First-principles data

Zn4AuPd [C2/m, No. 12] / DFT-r2SCAN / imaginary part of the interband dielectric function at 3 eV: 9.3 / imaginary part of the interband dielectric function at 5 eV: 5.4
AlPd5Sc [P4/mmm, No. 123] / DFT-r2SCAN / imaginary part of the interband dielectric function at 0.5 eV: 26 / imaginary part of the interband dielectric function at 0.75 eV: 36 / imaginary part of the interband dielectric function at 1 eV: 20 / imaginary part of the interband dielectric function at 1.25 eV: 10 / imaginary part of the interband dielectric function at 1.5 eV: 13 / imaginary part of the interband dielectric function at 2 eV: 26
Ga4Zn2Sr3 [P-6m2, No. 187] / DFT-r2SCAN / imaginary part of the interband dielectric function at 0.5 eV: 45 / imaginary part of the interband dielectric function at 0.75 eV: 20 / imaginary part of the interband dielectric function at 1 eV: 21 / imaginary part of the interband dielectric function at 1.25 eV: 16 / imaginary part of the interband dielectric function at 1.5 eV: 16 / imaginary part of the interband dielectric function at 2 eV: 19
TiGeSe [P4/nmm, No. 129] / DFT-r2SCAN / imaginary part of the interband dielectric function at 3 eV: 21 / imaginary part of the interband dielectric function at 5 eV: 12
Mg5CaSr6 [Cmmm, No. 65] / DFT-r2SCAN / imaginary part of the interband dielectric function at 0.5 eV: 74 / imaginary part of the interband dielectric function at 0.75 eV: 35 / imaginary part of the interband dielectric function at 1 eV: 18 / imaginary part of the interband dielectric function at 1.25 eV: 12 / imaginary part of the interband dielectric function at 1.5 eV: 8.2 / imaginary part of the interband dielectric function at 2 eV: 7.3
Ni6CaGe4 [P-6m2, No. 187] / DFT-r2SCAN / imaginary part of the interband dielectric function at 3 eV: 11 / imaginary part of the interband dielectric function at 5 eV: 10
Zr3N [Cmme, No. 67] / DFT-r2SCAN / imaginary part of the interband dielectric function at 0.5 eV: 72 / imaginary part of the interband dielectric function at 0.75 eV: 50 / imaginary part of the interband dielectric function at 1 eV: 41 / imaginary part of the interband dielectric function at 1.25 eV: 31 / imaginary part of the interband dielectric function at 1.5 eV: 29 / imaginary part of the interband dielectric function at 2 eV: 21
Sn2IrLa [Immm, No. 71] / DFT-r2SCAN / imaginary part of the interband dielectric function at 0.5 eV: 39 / imaginary part of the interband dielectric function at 0.75 eV: 31 / imaginary part of the interband dielectric function at 1 eV: 25 / imaginary part of the interband dielectric function at 1.25 eV: 19 / imaginary part of the interband dielectric function at 1.5 eV: 17 / imaginary part of the interband dielectric function at 2 eV: 15
NiCo3 [R-3m, No. 166] / DFT-r2SCAN / imaginary part of the interband dielectric function at 0.5 eV: 85 / imaginary part of the interband dielectric function at 0.75 eV: 45 / imaginary part of the interband dielectric function at 1 eV: 32 / imaginary part of the interband dielectric function at 1.25 eV: 27 / imaginary part of the interband dielectric function at 1.5 eV: 23 / imaginary part of the interband dielectric function at 2 eV: 20
Al5Ir2Y [Immm, No. 71] / DFT-r2SCAN / imaginary part of the interband dielectric function at 0.5 eV: 46 / imaginary part of the interband dielectric function at 0.75 eV: 34 / imaginary part of the interband dielectric function at 1 eV: 33 / imaginary part of the interband dielectric function at 1.25 eV: 37 / imaginary part of the interband dielectric function at 1.5 eV: 25 / imaginary part of the interband dielectric function at 2 eV: 20
Rh5MgSc2B2 [P4/mbm, No. 127] / DFT-r2SCAN / imaginary part of the interband dielectric function at 0.5 eV: 51 / imaginary part of the interband dielectric function at 0.75 eV: 27 / imaginary part of the interband dielectric function at 1 eV: 24 / imaginary part of the interband dielectric function at 1.25 eV: 22 / imaginary part of the interband dielectric function at 1.5 eV: 22 / imaginary part of the interband dielectric function at 2 eV: 20
NbZr2Mg [P4/mmm, No. 123] / DFT-r2SCAN / imaginary part of the interband dielectric function at 3 eV: 18 / imaginary part of the interband dielectric function at 5 eV: 9.7
Hf4Rh7Ge6 [Im-3m] / DFT-r2SCAN / imaginary part of the interband dielectric function at 0.5 eV: 4.7 / imaginary part of the interband dielectric function at 0.75 eV: 18 / imaginary part of the interband dielectric function at 1 eV: 28 / imaginary part of the interband dielectric function at 1.25 eV: 21 / imaginary part of the interband dielectric function at 1.5 eV: 18 / imaginary part of the interband dielectric function at 2 eV: 29
NbPd6Pt2 [C2/m] / DFT-r2SCAN / imaginary part of the interband dielectric function at 3 eV: 18 / imaginary part of the interband dielectric function at 5 eV: 5.7
Ir4Zr3Sc [Pmmm, No. 47] / DFT-r2SCAN / imaginary part of the interband dielectric function at 3 eV: 15 / imaginary part of the interband dielectric function at 5 eV: 14
Sn2RhNi [P-3m1, No. 164] / DFT-r2SCAN / imaginary part of the interband dielectric function at 0.5 eV: 21 / imaginary part of the interband dielectric function at 0.75 eV: 23 / imaginary part of the interband dielectric function at 1 eV: 27 / imaginary part of the interband dielectric function at 1.25 eV: 22 / imaginary part of the interband dielectric function at 1.5 eV: 18 / imaginary part of the interband dielectric function at 2 eV: 9.6
RhNb3Ta4 [P4/mmm, No. 123] / DFT-r2SCAN / imaginary part of the interband dielectric function at 3 eV: 14 / imaginary part of the interband dielectric function at 5 eV: 17
CuTbGe [P63mc, No. 186] / DFT-r2SCAN / imaginary part of the interband dielectric function at 3 eV: 8.3 / imaginary part of the interband dielectric function at 5 eV: 9.9
Ga2RuNi9 [P4/mmm, No. 123] / DFT-r2SCAN / imaginary part of the interband dielectric function at 0.5 eV: 54 / imaginary part of the interband dielectric function at 0.75 eV: 61 / imaginary part of the interband dielectric function at 1 eV: 55 / imaginary part of the interband dielectric function at 1.25 eV: 54 / imaginary part of the interband dielectric function at 1.5 eV: 45 / imaginary part of the interband dielectric function at 2 eV: 26
PdGeBi [C2/m, No. 12] / DFT-r2SCAN / imaginary part of the interband dielectric function at 0.5 eV: 52 / imaginary part of the interband dielectric function at 0.75 eV: 49 / imaginary part of the interband dielectric function at 1 eV: 49 / imaginary part of the interband dielectric function at 1.25 eV: 42 / imaginary part of the interband dielectric function at 1.5 eV: 28 / imaginary part of the interband dielectric function at 2 eV: 28
Ga5InMg4 [P4/mmm, No. 123] / DFT-r2SCAN / imaginary part of the interband dielectric function at 0.5 eV: 129 / imaginary part of the interband dielectric function at 0.75 eV: 66 / imaginary part of the interband dielectric function at 1 eV: 42 / imaginary part of the interband dielectric function at 1.25 eV: 27 / imaginary part of the interband dielectric function at 1.5 eV: 26 / imaginary part of the interband dielectric function at 2 eV: 20
Al7Ga5 [C2/m, No. 12] / DFT-r2SCAN / imaginary part of the interband dielectric function at 3 eV: 4.0 / imaginary part of the interband dielectric function at 5 eV: 0.83
GaRu5Sc2Si2 [P4/mbm, No. 127] / DFT-r2SCAN / imaginary part of the interband dielectric function at 0.5 eV: 48 / imaginary part of the interband dielectric function at 0.75 eV: 19 / imaginary part of the interband dielectric function at 1 eV: 18 / imaginary part of the interband dielectric function at 1.25 eV: 15 / imaginary part of the interband dielectric function at 1.5 eV: 13 / imaginary part of the interband dielectric function at 2 eV: 15
Pt5Mg [Cmmm, No. 65] / DFT-r2SCAN / imaginary part of the interband dielectric function at 3 eV: 13 / imaginary part of the interband dielectric function at 5 eV: 4.5
WRh2Cu [Pmmn] / DFT-r2SCAN / imaginary part of the interband dielectric function at 3 eV: 29 / imaginary part of the interband dielectric function at 5 eV: 10
SnPd2Ca2 [Fdd2, No. 43] / DFT-r2SCAN / imaginary part of the interband dielectric function at 3 eV: 7.4 / imaginary part of the interband dielectric function at 5 eV: 5.4
Ba3Ca2Au4 [C2/m] / DFT-r2SCAN / imaginary part of the interband dielectric function at 3 eV: 3.4 / imaginary part of the interband dielectric function at 5 eV: 5.6
Au2AgTi [P4/mmm, No. 123] / DFT-r2SCAN / imaginary part of the interband dielectric function at 3 eV: 9.7 / imaginary part of the interband dielectric function at 5 eV: 6.4
Rb2Sc2Sb2S [I4/mmm] / r2SCAN+rVV10 / imaginary part of the interband dielectric function at 0.5 eV: 1.7 / imaginary part of the interband dielectric function at 0.75 eV: 2.7 / imaginary part of the interband dielectric function at 1 eV: 3.4 / imaginary part of the interband dielectric function at 1.25 eV: 6.2 / imaginary part of the interband dielectric function at 1.5 eV: 7.1 / imaginary part of the interband dielectric function at 2 eV: 6.3
ZrGa3 [I4/mmm] / DFT-r2SCAN / imaginary part of the interband dielectric function at 0.5 eV: 19 / imaginary part of the interband dielectric function at 0.75 eV: 14 / imaginary part of the interband dielectric function at 1 eV: 14 / imaginary part of the interband dielectric function at 1.25 eV: 15 / imaginary part of the interband dielectric function at 1.5 eV: 20 / imaginary part of the interband dielectric function at 2 eV: 23
Ni4Ca2Ge3P [P4mm, No. 99] / DFT-r2SCAN / imaginary part of the interband dielectric function at 3 eV: 12 / imaginary part of the interband dielectric function at 5 eV: 6.4
La2Rh5InB2 [P4/mbm] / DFT-r2SCAN / imaginary part of the interband dielectric function at 3 eV: 14 / imaginary part of the interband dielectric function at 5 eV: 13